DFT results

Task: estimate the HSE12s result for Li2MgGa (space group Fm-3m).
Answer: unit cell volume 266.4 Å³ and number of atoms in the cell 16

Task: estimate the GGA-PBEsol result for RbAlPH (space group P6$_{3}$mc, #186).
Answer: unit cell volume (Z = 2) 170.6 Å³ and volume per atom 21.32 Å³

Q: What does PBEsol+U give for GeSiO4 (space group F-43m)?
A: The unit cell volume is 451.9 Å³ and the number of formula units Z is 4.

Q: What does GGA-PBEsol give for BAlN$_{2}$ (space group P$\bar{4}$m2, #115)?
A: The unit cell volume is 32.27 Å³ and the number of formula units Z is 1.

Task: estimate the r2SCAN+rVV10+SOC result for Cd$_{3}$Zn$_{5}$S$_{6}$Te$_{2}$ (space group P3m1, #156).
Answer: unit cell volume (16 atoms) 377.0 Å³

Q: What does GGA-PBE give for MoMnCdAl9 (space group P-6m2)?
A: The unit cell volume (12 atoms) is 198.7 Å³ and the volume per atom is 16.55 Å³.

Task: estimate the GGA-PBE result for Pb$_{2}$HfSnO$_{6}$ (space group Fm$\bar{3}$m, #225).
Answer: unit cell volume (Z = 4) 568.3 Å³

Task: estimate the r2SCAN+rVV10 result for beryllium fluoride (BeF$_{2}$) (space group P6/m, #175).
Answer: unit cell volume 1095 Å³ and number of formula units Z 24

Q: What does r²SCAN give for Sr$_{3}$Ga$_{4}$O$_{9}$ (space group P$\bar{1}$, #2)?
A: The unit cell volume (Z = 2) is 484.5 Å³.

Task: estimate the GGA-PBE result for InSc$_{2}$GaN$_{4}$ (space group I$\bar{4}$m2, #119).
Answer: unit cell volume 184.6 Å³, number of formula units Z 2 and volume per atom 11.54 Å³

Q: What does r²SCAN give for K$_{2}$Mg$_{2}$PAs (space group P4mm, #99)?
A: The unit cell volume is 154.7 Å³ and the number of atoms in the cell is 6.

Task: estimate the PBE+D3(BJ) result for ReSSe (space group P$\bar{6}$m2, #187).
Answer: unit cell volume 107.2 Å³ and number of formula units Z 2

Q: What does r²SCAN give for Tl$_{5}$Si$_{2}$ (space group Cmmm, #65)?
A: The unit cell volume is 3440 Å³, the number of atoms in the cell is 126 and the volume per atom is 27.30 Å³.

Q: What does HSE06 give for CuAgCdSnSTe$_{3}$ (space group P1, #1)?
A: The unit cell volume is 237.2 Å³ and the number of formula units Z is 1.

Task: estimate the HSEsol result for CsSc(AsO$_{4}$)F (space group Pna2$_{1}$, #33).
Answer: unit cell volume (Z = 8) 1062 Å³ and volume per atom 16.60 Å³

Q: What does PET-OMAD-S (machine-learned potential) give for Pb$_{2}$TeSe (space group Pmma, #51)?
A: The unit cell volume is 251.9 Å³ and the number of formula units Z is 2.

Task: estimate the LAK result for YAg$_{2}$Al (space group Fm$\bar{3}$m, #225).
Answer: unit cell volume 332.8 Å³ and number of atoms in the cell 16

Q: What does r²SCAN give for Rb$_{2}$Ir$_{3}$O$_{8}$ (space group C2/m, #12)?
A: The unit cell volume is 418.1 Å³ and the number of atoms in the cell is 26.

Task: estimate the MACE-MPA-0 (machine-learned potential) result for half-Heusler LiInSi.
Answer: unit cell volume (12 atoms) 244.6 Å³ and volume per atom 20.39 Å³

Task: estimate the GGA-PBE result for CdMnO$_{2}$ (space group C2/m, #12).
Answer: unit cell volume 98.78 Å³ and number of formula units Z 2

Q: What does r2SCAN+U give for K$_{2}$CoO$_{3}$ (space group Cmcm, #63)?
A: The unit cell volume is 358.8 Å³ and the number of formula units Z is 4.

Q: What does r²SCAN give for ordered Rb$_{0.5}$Li$_{0.5}$Cl (space group Cmcm, #63)?
A: The unit cell volume (16 atoms) is 428.6 Å³.

Task: estimate the HSEsol result for rhombohedral LAO.
Answer: unit cell volume (hexagonal axes) 318.3 Å³, number of atoms in the cell 30 and volume per atom 10.61 Å³

Q: What does r²SCAN give for Sc$_{2}$NiAlO$_{6}$ (space group R3, #146)?
A: The unit cell volume (hexagonal axes, Z = 3) is 301.0 Å³.

Task: estimate the r²SCAN result for NbSi (space group Pnma, #62).
Answer: unit cell volume (8 atoms) 123.0 Å³

Task: estimate the r²SCAN result for Be$_{3}$VN$_{3}$ (space group P$\bar{6}$m2, #187).
Answer: unit cell volume (7 atoms) 50.54 Å³

Q: What does WC give for Ag$_{2}$ZnSiO$_{4}$ (space group Pc, #7)?
A: The unit cell volume (Z = 2) is 205.0 Å³.

Task: estimate the r2SCAN+rVV10 result for Cu2C6N5H4Br (space group Cc).
Answer: unit cell volume 805.0 Å³, number of formula units Z 4 and volume per atom 11.18 Å³

Task: estimate the B3LYP result for Al3Pd2Sm (space group P6/mmm).
Answer: unit cell volume (6 atoms) 110.2 Å³

Q: What does rev-vdW-DF2 give for HgMnBr$_{6}$ (space group C2/m, #12)?
A: The unit cell volume is 450.7 Å³, the number of formula units Z is 2 and the volume per atom is 28.17 Å³.

Task: estimate the PET-OMat-S (machine-learned potential) result for CoRu$_{3}$Cu$_{3}$ (space group Imm2, #44).
Answer: unit cell volume (14 atoms) 178.0 Å³

Q: What does r²SCAN give for gamma-pentaniobium trisilicide?
A: The unit cell volume is 259.7 Å³ and the number of formula units Z is 2.